Computed values

DFT-PBEsol gives In3 N4 Sc1 (space group Pm3̄m) a volume of the unit cell of 97.63 Å³ and a number of formula units Z of 1.